We ran DFT-r2SCAN on CuSO₄ in P1̄, No. 2 and found that its hull distance is 18 meV atom⁻¹, its E_coh is 4.24 eV per atom and its crystal density is 3.54 g/cm³. In experiments on CuSO4 (Pnma), the cohesive energy is 2385.2 kJ/mol (298.15 K, atomisation enthalpy at 298 K). In experiments on CuSO4 (chalcocyanite, Pnma), the density is 3.902 g/cm³ (synthetic, from X-ray cell). We ran r²SCAN+U on FeV₂O₄ in C2/c, No. 15 and found that its V_zz at the Fe nucleus is 17.8 ×10²¹ V/m² and its iron electric field gradient (EFG) asymmetry parameter is 0.27. We ran DFT-r2SCAN on LiZnF₃ in R3c, No. 161 and found that its Zn quadrupolar coupling constant C_Q (absolute value) is 2.83 MHz, its highest Zn NQR frequency is 0.850 MHz, its V_zz at the F nucleus is 6.77 ×10²¹ V/m² and its fluorine electric field gradient (EFG) asymmetry parameter is 0.37. When a dilute P solute in Y8Si11 in Imm2 is calculated with DFT-r2SCAN (remark: it replaces Si; with a chemical potential of -0.2 eV for the replaced atom), the solution enthalpy referenced to the pure solute element is -0.91 eV. We ran DFT-r2SCAN on Mg₆Zn₅In in P2/m, No. 10 and found that its CIE L* is 90, its a* coordinate in CIELAB color space is 5, its CIE 1976 b* coordinate is -3 and its chroma in the CIE L*a*b* colour space is 6. When Y₄Rh₇P₆ in Im3̄m, No. 229 is calculated with DFT-r2SCAN, the DOS at the Fermi level is 0.40 per eV per atom. When Ba₆Au₃In in P2₁/m, No. 11 is calculated with DFT-r2SCAN, the V_zz at the In nucleus is 11.5 ×10²¹ V/m², the indium electric field gradient (EFG) asymmetry parameter is 0.60, the In quadrupolar coupling constant C_Q (absolute value) is 215 MHz and the highest In NQR frequency is 34.8 MHz. We ran r²SCAN+rVV10 on Rb5Li4CuMg2Zn3TeS9 in Imm2 and found that its shear modulus is 18 GPa and its E-modulus is 47 GPa. We ran PBEsol+DMFT on MgNi3S4 in P-43m (+4.5% shear strain between [001] and [110]) and found that its maximum dynamically screened moment of a d shell in the paramagnetic state is 0.210 Bohr magnetons, its maximum short-time (τ = 0) d-shell moment is 1.108 Bohr magnetons and its quasiparticle mass renormalisation is 1.504. When the ordered HgS₀.₅Te₀.₅ (110) surface in I4̄2d, No. 122 (film thickness 8.8 Å) is calculated with r²SCAN+SOC, the conduction band minimum below the vacuum level is 4.4 eV. When HgCdAsBr in Pmma, No. 51 is calculated with r²SCAN+rVV10, the shear modulus is 9.3 GPa, the E-modulus is 25.1 GPa, the Poisson's ratio is 0.35, the crystal density is 6.38 g/cm³, the inverse volume compressibility is 22.6 GPa and the universal anisotropy index (5G_V/G_R + K_V/K_R − 6) is 1.0. We ran r²SCAN+rVV10 on Rb2Te2 in P-62m and found that its bulk/shear modulus ratio is 2.13, its longitudinal sound velocity v_L is 2.46 km/s, its transverse sound velocity is 1.32 km/s, its v_m is 1.47 km/s, its Θ_D is 122 K and its minimum lattice thermal conductivity κ_min is 0.22 W/(m·K).